TiZrO4 (space group Pmn2_1, #31) by rigid-ion Morse (force field) → cell volume V 150.0 Å³, number of atoms in the cell 12, volume per atom 12.50 Å³
TaInMg2O6 (space group R3, #146) by r2SCAN → cell volume V (hexagonal axes, Z = 3) 338.1 Å³
LiSi (space group Immm) by PBEsol → cell volume V 142.6 Å³, number of formula units Z 4
Au2YbLiP2 (space group P-3m1, #164) by BEEF-vdW → cell volume V 110.3 Å³, number of formula units Z 1
ScSb5Te9 (space group P3m1, #156) by rVV10 → cell volume V 504.2 Å³, number of formula units Z 1
GaInZn (space group F-43m, #216) by r2SCAN → cell volume V (Z = 4) 248.5 Å³
TiZrMo2O8 (space group C222, #21) by PBEsol → cell volume V (24 atoms) 305.2 Å³
CuAlTe2 (space group P-42m) by r2SCAN+D4 → cell volume V 207.3 Å³, number of formula units Z 2
MnMg4Se2Te3 (space group Imm2, #44) by r2SCAN (remark: not the ground state) → cell volume V (20 atoms) 605.5 Å³, volume per atom 30.27 Å³
NbTl2O3F (space group I4mm, #107) by PET-OMat-S (machine-learned potential) → cell volume V (14 atoms) 249.4 Å³
LiZr (space group Pm-3m, #221) by SCAN → cell volume V 37.89 Å³, number of atoms in the cell 2
Ba2CaWO6 (space group Fm-3m) by PET-OMat-S (machine-learned potential) → cell volume V (40 atoms) 618.6 Å³, volume per atom 15.47 Å³
Ga3Rh8Mn4Ge (space group R-3m, #166) by r2SCAN → cell volume V (hexagonal axes, Z = 3) 655.2 Å³, volume per atom 13.65 Å³
ZnAlBTe4 (space group I-4) by LDA → cell volume V 377.4 Å³, number of formula units Z 2
Tl4SnS3 (space group P4/ncc) by r2SCAN+rVV10 → cell volume V (32 atoms) 868.8 Å³
Ti4Mn3Au (space group P4/mmm) by r2SCAN → cell volume V 115.7 Å³, number of atoms in the cell 8
HgPbS2 (space group P-4m2, #115) by PBE → cell volume V 125.9 Å³, number of formula units Z 1, volume per atom 31.47 Å³
CeBaI6 (space group P-31c, #163) by r2SCAN+rVV10 → cell volume V (Z = 2) 759.0 Å³
CuBrCl (space group Imm2, #44) by rev-vdW-DF2 → cell volume V 154.7 Å³, number of formula units Z 2
Zn3HgCdTe5 (space group R3m, #160) by r2SCAN → cell volume V (hexagonal axes, 30 atoms) 937.7 Å³
Sn2Mg4STe5 (space group P3m1, #156) by PET-MAD-S 1.6 (machine-learned potential) → cell volume V (12 atoms) 323.8 Å³, volume per atom 26.99 Å³
ThB12 (space group Fm-3m, #225) by r2SCAN → cell volume V 438.7 Å³, number of atoms in the cell 52
Bi2PbZr5 (space group Ama2, #40) by r2SCAN → cell volume V (Z = 4) 759.7 Å³
Si3GePb2 (space group F222, #22) by PBE → cell volume V 539.4 Å³, number of atoms in the cell 24
Al2BN2P (space group Imm2, #44) by PET-OMat-S (machine-learned potential) → cell volume V 135.7 Å³, number of formula units Z 2, volume per atom 11.31 Å³
Ru2CeCP (space group Cmcm, #63) by r2SCAN → cell volume V 302.2 Å³, number of formula units Z 4, volume per atom 15.11 Å³
Pb4C3Ge (space group P3m1, #156) by rev-vdW-DF2 → cell volume V 176.1 Å³, number of atoms in the cell 8
Cd7BeS6Se2 (space group P3m1) by PBEsol → cell volume V 388.2 Å³, number of formula units Z 1
Sc2Co7B3 (space group P6/mmm) by PBE → cell volume V 262.6 Å³, number of formula units Z 2, volume per atom 10.94 Å³
ZnMgO2 (space group Fmm2, #42) by PBEsol → cell volume V 758.9 Å³, number of formula units Z 16
PbKCsF6 (space group P3m1, #156) by PBEsol → cell volume V (9 atoms) 164.5 Å³, volume per atom 18.28 Å³
Ni2LiSb (space group Fm-3m, #225) by HSE06 → cell volume V (Z = 4) 207.3 Å³, volume per atom 12.95 Å³